First-principles data

tetragonal Al₂AsP (No. 122) was studied in PET-MAD-S 1.6 (machine-learned potential), where its unit-cell volume (16 atoms) equals 347.1 Å³.
Within HSE06, rhombohedral CuHg₆ (No. 166) is found to have a unit-cell volume (hexagonal axes) of 486.9 Å³ and a number of atoms in the cell of 21.